Calculated properties

According to r²SCAN, Li2ScNpS4 (space group P2/m) has a net magnetization of 0.50 μB/atom. At the vdW-DF-cx level, Ba4Ga4SnSe12 (space group No. 114) shows a ΔHf of -1.20 eV per atom. At the r²SCAN level, BaNb2O3(PO4)2 (space group No. 167) shows a u_rms of O along c at 298 K of 0.107 Å and a u_rms of O perpendicular to c at 298 K of 0.097 Å. According to r²SCAN+rVV10 and r²SCAN, ZrCl4 (space group P2/c) has a frequency of the most intense Raman mode of 405 1/cm, an integrated intensity of the strongest Raman line as a percentage of the total of 25, a Raman efficiency of the strongest peak of 280 ×10⁻⁹ per cm per sr, a summed Raman efficiency ΣS_i (all peaks) of 1100 ×10⁻⁹ per cm per sr and a Tr(ε∞)/3 of 3.27. At the r²SCAN level, CsRb2Ca2F7 (space group No. 139) shows a conduction-band effective mass of 0.60 mₑ. According to r²SCAN+rVV10 shifted to the HSE06 gap, molybdenum oxide tetrafluoride (space group No. 14) has a direct optical absorption onset E_onset at 1 μm⁻¹ of 5.59 eV, a calculated energy difference ΔE (absorption onset minus band gap) of 0.02 eV, a direct optical absorption onset E_onset at 10 μm⁻¹ of 6.39 eV, a direct absorption coefficient at 589 nm of 0.00 per μm and an ideal solar cell efficiency η (thickness L = 0.5 μm, direct absorption) of 0.0 %. According to r²SCAN, CaMgAg (space group Pnma) has a √⟨u_a²⟩ of Ag at 298 K of 0.122 Å, an rms vibrational amplitude of Ag in the b direction at 298 K of 0.118 Å and a u_rms of Ag along c at 298 K of 0.125 Å. According to r²SCAN+rVV10, Ba5BiP2 (space group No. 140) has a N(EF) with SOC of 0.09 per eV per atom. According to r²SCAN+U, Ba4FePu3O12 (space group No. 2) has a size of the spin moment per iron atom with spin-orbit interaction included of 4.01 μ_B and a spin contribution to the total magnetic moment with SOC of 7.84 μB per formula unit. According to r²SCAN with HSE06 band edges, the V_Hf defect in ordered Hf0.75Zr0.25O2 (space group No. 1) (1a position with (x, y, z) = (0, 0.5, 0.44)) has a charge-state transition level (0/1+) referenced to the VBM of 1.29 eV, a donor ionization energy (0/1+) of 4.49 eV, an acceptor ionization energy (1-/0) of 1.36 eV, a charge-state transition level (1-/0) under the CBM of 4.42 eV, a charge-state transition level (2-/1-) referenced to the VBM of 1.66 eV and a charge-state transition level (2-/1-) under the CBM of 4.12 eV. At the r²SCAN with spin–orbit coupling level, n-type conduction in Sr3P4 (space group No. 43) (remark: The undoped crystal's own electrons and holes change the coefficient by 10 μV/K or more up to 10¹⁸ per cm³ at 900 K, and the second set's often at heavier doping and lower temperature too. Those values hang on the gap, and on giving electrons and holes the same relaxation time. r2SCAN usually makes a gap too narrow. HSE06 gives these bands a gap of 1.49 eV) shows a S (300 K, doping 1e+18 cm⁻³) of -506 μV/K, a S (300 K, doping 1e+19 cm⁻³) of -312 μV/K, a S (300 K, doping 1e+20 cm⁻³) of -154 μV/K and a S (300 K, doping 1e+21 cm⁻³) of -52 μV/K. At the r²SCAN+rVV10 level, Pnma NiSi(111) deposited on I4/mmm Ba2PbO4(001) shows a shortest interatomic distance across the interface of 1.62 Å and a potential step due to the interface dipole of 2.55 eV. According to r²SCAN+rVV10, BAsO3Se (space group No. 146) has a ρ_calc of 3.31 g/cm^3, a decomposition energy (negative if stable) of 220 meV atom⁻¹ and a cohesive energy of the solid of 4.83 eV per atom. According to r²SCAN, Mg4Pt5Sb4 (space group No. 160) has an unscreened free-carrier plasma energy ħω_p of 4.04 eV, a smallest principal Drude plasma energy ħω_p of 3.07 eV, a lowest plasmon energy ħω_pl of 15.42 eV, a plasmonic figure of merit −ε′/ε″ at 633 nm of 0.10, a solar absorptance αs (opaque) of 43 % and a VLT (10 nm film) of 41 %. At the PBE0 level, a nearest-neighbor Zn_Al–La_Al pair in corundum (aluminium oxide) (remark: the host may rearrange around La_Al–Zn_Al(+2)) shows an association energy for (La_Al–Zn_Al) (q = +2) from La_Al (q = +1) + Zn_Al (q = +1) (positive if bound) of 0.54 eV. According to HSE, C18H34CoN4O14 (space group No. 2) has a calculated Eg (direct) of 4.10 eV.